{"formula": "Ti₂₅WO₅₃", "sg": "C2", "xc": "r2SCAN+U", "unit cell volume (158 atoms) [Å³]": 1792}
{"formula": "MnNiPd₁₄", "sg": "P4/mmm", "xc": "r2SCAN", "unit cell volume (Z = 1) [Å³]": 235.0}
{"formula": "Mn₂FeWO₆", "sg": "P1", "xc": "r2SCAN+U", "volume of the unit cell (10 atoms) [Å³]": 113.3}
{"formula": "Sc₄Ti₂C₄NBr", "sg": "P3̄m1", "xc": "r2SCAN", "cell volume V [Å³]": 155.4, "number of atoms in the cell": 12}